DFT results

Cu₅VO₆(AsO₄) (space group P2₁/c, no. 14)
functional: r2SCAN+U
maximum IR mode intensity: 1361 km/mol per formula unit
summed intensity of all IR-active modes per unit volume: 57.56 km/mol per Å³
ratio of strongest-line to total infrared intensity (I_max/I_tot): 12 %
highest zone-centre vibrational wavenumber excluding the longitudinal-optical (LO) shift: 998 1/cm